Compound; Symmetry; Case; Functional; Remark; Result
cubic Dy2O3; -; Zn(i), growth conditions most conducive to defect formation; r2SCAN with HSE06 band edges; -; "defect formation energy at the valence band maximum (q = +2) -3.69 eV; defect formation energy at the valence band maximum (q = +1) 0.81 eV; defect formation energy at the valence band maximum (q = 0) 4.71 eV; defect formation energy at the valence band maximum (q = -1) 9.56 eV; defect formation energy at the valence band maximum (q = -2) 14.82 eV"
orthorhombic CaAgSb (calcium silver antimonide); Pnma; Sr(Ag), growth conditions most conducive to defect formation; r2SCAN with HSE06 band edges; further charges may be stable; formation energy with the Fermi level at midgap 2.08 eV
trigonal YCrIrO6 (yttrium chromium iridium oxide); P-31c; calculated at 300 K; r2SCAN+U; -; "cubic force at classical thermal amplitudes (% of harmonic) 16; % of heat-carrying phonon scattering from 4ph processes 3; coherences' conductivity κC as a percentage of total lattice thermal conductivity 3"
orthorhombic C1 Se2 Y4; Cmmm; -; r2SCAN; -; near-Fermi-level density of states (DOS, window half-width ≈ 0.4 eV) 0.536 states/eV per atom
Sr2ZnN2; I4/mmm; interstitial H; r2SCAN with HSE06 band edges; further charges may be stable; "transition level (1+/1-) above Ev 1.40 eV; transition level (1+/1-) below Ec 0.27 eV"
bloedite-type Na2Fe(SO4)2·4H2O; -; -; r2SCAN+U; -; "Fe 3d orbital occupancy per atom 6.2; Fe 3d-band center vs. VBM (occupied states) -3.04 eV; H 1s orbital occupancy per atom 0.4; H 1s-band center vs. VBM (occupied states) -8.68 eV; S 3p orbital occupancy per atom 1.2; S 3p-band center vs. VBM (occupied states) -7.60 eV"
orthorhombic YFe2GaC (yttrium iron gallium carbide); Cmcm; -; r2SCAN; -; total magnetic moment per atom 0.0 μB per atom
tetragonal SrEu2Ti2O7 (strontium europium titanium oxide); I4/mmm; -; r2SCAN; -; effective mass of electrons 2.20 m₀